DFT results

Li$_3$ScNp$_2$Se$_6$ (C2/m, No. 12) was studied in r2SCAN, where its energy above hull equals 20 meV/atom, its cohesive energy equals 4.49 eV/atom, its density equals 5.99 g/cm³ and its formation energy with spin-orbit coupling equals -1.732 eV/atom.
Within r2SCAN, β-tin tetraborate is found to have a mean phonon frequency (Sn) of 105 cm-1, a mean phonon frequency (B) of 831 cm-1 and a mean phonon frequency (O) of 595 cm-1.
La$_4$C$_5$ (Pbam, No. 55) was studied in r2SCAN, where its resistivity times mean free path along worst axis equals 35.1 ×10⁻¹⁶ Ω m².
Within r2SCAN+rVV10, K$_3$UPu$_2$S$_6$ (C2/m, No. 12) is found to have a mean Bader charge (K) of 0.80 e, a mean Bader charge (U) of 1.99 e, a mean Bader charge (Pu) of 1.77 e and a mean Bader charge (S) of -1.32 e.